{"formula": "monoclinic indium(II) selenide", "sg": "No. 12", "xc": "optPBE-vdW", "volume of the conventional unit cell [Å³]": 231.5, "number of atoms in the cell": 8, "volume per atom [Å³]": 28.93}
{"formula": "orthorhombic Ir₆Zn₅Si", "sg": "No. 71", "xc": "DFT-r2SCAN", "conventional cell volume (Z = 2) [Å³]": 321.1, "volume per atom [Å³]": 13.38}